{"compound": "Y₂BiO₄Cl", "space_group": "P4/mmm", "method": "HSE06+D3", "volume of the conventional unit cell [Å³]": 135.8, "number of atoms in the cell": 8, "volume per atom [Å³]": 16.97}
{"compound": "Tl₂W₂O₇", "space_group": "P1̄", "method": "r²SCAN", "volume of the conventional unit cell [Å³]": 406.3, "number of formula units Z": 2, "volume per atom [Å³]": 18.47}
{"compound": "NbW₄Mo", "space_group": "C2/m", "method": "r²SCAN", "unit cell volume (12 atoms) [Å³]": 193.7}
{"compound": "VNiGe", "space_group": "P6̄m2", "method": "r²SCAN", "unit cell volume (Z = 1) [Å³]": 37.95}
{"compound": "SrZrSi2", "space_group": "Amm2", "method": "MACE-MPA-0 (machine-learned potential)", "unit cell volume [Å³]": 187.6, "number of atoms in the cell": 8, "volume per atom [Å³]": 23.45}
{"compound": "ordered Na₀.₂₅Li₀.₇₅I₀.₇₅Cl₀.₂₅", "space_group": "Pm3̄m", "method": "HSE06", "cell volume V [Å³]": 216.2, "number of atoms in the cell": 8}
{"compound": "wurtzite HgSe", "space_group": "P6₃mc", "method": "Stillinger-Weber (force field)", "unit-cell volume [Å³]": 112.6, "number of atoms in the cell": 4}
{"compound": "UGe2", "space_group": "Cmmm", "method": "PET-OMat-S (machine-learned potential)", "cell volume V [Å³]": 243.6, "number of atoms in the cell": 12, "volume per atom [Å³]": 20.30}
{"compound": "TaRu₂In", "space_group": "P4/mmm", "method": "N12", "conventional cell volume [Å³]": 63.73, "number of formula units Z": 1}
{"compound": "Be₂YNbGe₂", "space_group": "P3̄m1", "method": "PBE", "unit-cell volume (Z = 1) [Å³]": 93.91}
{"compound": "ordered Zr₀.₅Ti₀.₅CoNi₆", "space_group": "I4/mmm", "method": "LDA", "unit cell volume [Å³]": 346.7, "number of atoms in the cell": 32}
{"compound": "BaPbS2", "space_group": "P21/c", "method": "r²SCAN", "conventional cell volume [Å³]": 499.8, "number of formula units Z": 4, "volume per atom [Å³]": 31.24}